Calculated properties

Y4Zn3Ga [R-3m] / r2SCAN / B0: 67 GPa
PbBiO2F [P21/m], -1.5% uniaxial strain along [001] / r2SCAN / theoretical VBM–CBM gap: 2.65 eV
In2TiFCl4 [P4/mmm] / r2SCAN / V/N: 27.3 Å³/atom
La3Pd5Si [Imma] / r2SCAN / silicon 3p occupation number per atom: 2.9 / normalized first moment of the occupied Si 3p projected density of states about EF: -3.37 eV
melt-quenched amorphous Ge19Te11.3Se69.7 (at.%) / r2SCAN+D3 (remark: a learned potential made the glass) / ΔE_form: -0.080 eV per atom
Tl2Sc2SnS6 [C2/m] / r2SCAN+rVV10 / electron effective mass in a direction tilted 4 degrees from the a axis: 0.46 m₀ / electron m* (∥ b): 0.47 m₀ / electron effective mass along a direction 4° from the reciprocal axis c*: 2.8 m₀
NbSnSb [Fddd] / r2SCAN / interband contribution to ε2 at 0.5 eV: 29 / interband contribution to ε2 at 0.75 eV: 22 / interband contribution to ε2 at 1 eV: 25 / interband contribution to ε2 at 1.25 eV: 26 / interband contribution to ε2 at 1.5 eV: 27 / interband contribution to ε2 at 2 eV: 25
FeTa2S6 [C2/m], neutral Vac_S (site 2 of 3), 27-atom cell / PBEsol+DMFT / largest paramagnetic-state d-shell local moment at long times: 2.725 μB / maximum instantaneous local moment of a d shell: 2.880 μB